According to r2SCAN+rVV10, H₂NaO₂Rb (I4/mcm, no. 140) has a unit cell volume of 305.8 Å³ and a number of formula units Z of 4. According to r2SCAN meta-GGA, AgLaSe (P4/nmm, no. 129) has a unit cell volume of 157.3 Å³ and a number of atoms in the cell of 6. According to r2SCAN+rVV10, C10H18Cl3N2O5Tb (P-1) has a unit cell volume of 810.4 Å³ and a number of atoms in the cell of 78. At the r2SCAN+rVV10 level, Ba₄CuZn (P4/mmm, no. 123) shows a unit cell volume (6 atoms) of 246.1 Å³. According to optB88-vdW, IrRu2 (I4/mmm) has a unit cell volume of 84.42 Å³, a number of atoms in the cell of 6 and a volume per atom of 14.07 Å³. At the r2SCAN meta-GGA level, SrSn2Se5 (C2/c) shows a unit cell volume of 4574 Å³ and a number of formula units Z of 20. At the r2SCAN meta-GGA level, CuLa₂N₄Si (P1̄, no. 2) shows a unit cell volume (Z = 8) of 976.0 Å³ and a volume per atom of 15.25 Å³. At the r2SCAN+rVV10 level, ScSe₃Y (P2/m, no. 10) shows a unit cell volume (Z = 4) of 521.4 Å³.